{"formula": "IrMoTi2", "sg": "Fm-3m", "xc": "r²SCAN", "cell volume V [Å³]": 241.3, "number of formula units Z": 4}
{"formula": "Cr2SbTe6", "sg": "P-31m", "xc": "r²SCAN", "remark": "not the ground state", "cell volume (9 atoms) [Å³]": 258.2}
{"formula": "CuNiSb2", "sg": "P-3m1", "xc": "PET-OMat-S (machine-learned potential)", "unit cell volume [Å³]": 74.91, "number of formula units Z": 1}
{"formula": "TiSiO4", "sg": "Pmc21", "xc": "rigid-ion Morse (force field)", "unit cell volume [Å³]": 228.4, "number of atoms in the cell": 12}
{"formula": "Nb2TaTi3GeSi2", "sg": "Ima2", "xc": "GGA-PBEsol", "unit-cell volume [Å³]": 564.5, "number of atoms in the cell": 36}
{"formula": "Al3Pd2U", "sg": "P6/mmm", "xc": "r²SCAN", "remark": "not the ground state", "volume of the unit cell [Å³]": 106.0, "number of formula units Z": 1, "volume per atom [Å³]": 17.67}
{"formula": "Sr7Rb34S24", "sg": "P1", "xc": "r²SCAN", "unit cell volume (Z = 1) [Å³]": 2417}
{"formula": "half-Heusler PtTiGe", "xc": "GGA-PBE", "cell volume (12 atoms) [Å³]": 216.4, "volume per atom [Å³]": 18.04}
{"formula": "AlGa2BN4", "sg": "R3m", "xc": "PET-OMAD-S (machine-learned potential)", "unit cell volume (hexagonal axes, Z = 3) [Å³]": 234.7, "volume per atom [Å³]": 9.779}
{"formula": "GaInSeTe", "sg": "Cm", "xc": "rev-vdW-DF2", "conventional cell volume [Å³]": 222.1, "number of formula units Z": 2}
{"formula": "CoFeP", "sg": "Pnma", "xc": "GGA-PBEsol", "unit cell volume (12 atoms) [Å³]": 125.6}
{"formula": "AlGa2LuO6", "sg": "Cm", "xc": "GGA-PBE", "volume of the conventional unit cell [Å³]": 238.9, "number of formula units Z": 2}